We ran the study of a defect (r2SCAN, against HSE06's band edges) on interstitial H in Ga3BO6 (Pnma) and found that its defect formation enthalpy at mid-gap E_F under the growth conditions most favourable to the defect is -0.10 eV.

When H_i in inverse perovskite Ba3OSi is calculated with the study of a defect (r2SCAN, against HSE06's band edges), the defect formation enthalpy at mid-gap E_F under the growth conditions most favourable to the defect is 0.48 eV.

When Sn_Zn in CuHgLi3S8SiSnZn (#3) is calculated with the study of a defect (r2SCAN, against HSE06's band edges), the defect formation enthalpy at mid-gap E_F under the growth conditions most favourable to the defect is 1.17 eV.

We ran the study of a defect (r2SCAN, against HSE06's band edges, with one trapped carrier's self-interaction removed) on Ag on Ba's site in BaSiS3 (Pnma) and found that its defect formation enthalpy at mid-gap E_F under the growth conditions most favourable to the defect is 0.30 eV.